Simulation summary

Q: What does r2SCAN give for Y3Mg2Pd3In in Amm2?
A: The Y-4d N(EF) per eV per Y atom is 1.06, the Pd-4d N(EF) per eV per Pd atom is 0.15, the In-5s N(EF) per eV per In atom is 0.045 and the In-5p N(EF) per eV per In atom is 0.77.

Task: estimate the r2SCAN result for Ba2Cu3Zn in Fmmm.
Answer: Ba-5d N(EF) per eV per Ba atom 0.95, Cu-3d N(EF) per eV per Cu atom 0.070 and Zn-3d N(EF) per eV per Zn atom 0.006

Task: estimate the r2SCAN result for MgZrPdCu in F-43m.
Answer: Zr-4d N(EF) per eV per Zr atom 1.66, Pd-4d N(EF) per eV per Pd atom 0.24 and Cu-3d N(EF) per eV per Cu atom 0.19

Task: estimate the r2SCAN result for Ba3LaHf2O9 in P-3m1.
Answer: Ba-5d N(EF) per eV per Ba atom 0.039, La-5d N(EF) per eV per La atom 0.019, La-4f N(EF) per eV per La atom 0.059, Hf-5d N(EF) per eV per Hf atom 0.014 and O-2p N(EF) per eV per O atom 0.96

Task: estimate the r2SCAN result for Nb5Mo4Al in P4/mmm.
Answer: Nb-4d N(EF) per eV per Nb atom 0.38, Mo-4d N(EF) per eV per Mo atom 0.49 and Al-3p N(EF) per eV per Al atom 0.15

Q: What does r2SCAN+rVV10 give for LaPdSb in P63/mmc?
A: The La-5d N(EF) per eV per La atom is 0.34, the La-4f N(EF) per eV per La atom is 0.025, the Pd-4d N(EF) per eV per Pd atom is 0.029, the Sb-5s N(EF) per eV per Sb atom is 0.004 and the Sb-5p N(EF) per eV per Sb atom is 0.055.

Q: What does r2SCAN give for Ca2Cu4GaSn3 in P-4m2?
A: The Ca-3d N(EF) per eV per Ca atom is 0.33, the Cu-3d N(EF) per eV per Cu atom is 0.12, the Ga-4s N(EF) per eV per Ga atom is 0.092, the Ga-4p N(EF) per eV per Ga atom is 0.41, the Sn-5s N(EF) per eV per Sn atom is 0.042 and the Sn-5p N(EF) per eV per Sn atom is 0.52.

Task: estimate the r2SCAN result for SrRuIn4 in Pmma.
Answer: Sr-4d N(EF) per eV per Sr atom 0.40, Ru-4d N(EF) per eV per Ru atom 1.16, In-5s N(EF) per eV per In atom 0.041 and In-5p N(EF) per eV per In atom 0.44